SCAN+rVV10 predicts that F8NbTl (Amm2) has a unit cell volume (Z = 2) of 259.4 Å³.
MACE-MPA-0 (machine-learned potential) predicts that Hf2O8TiZr (P2) has a unit cell volume of 165.8 Å³ and a number of formula units Z of 1.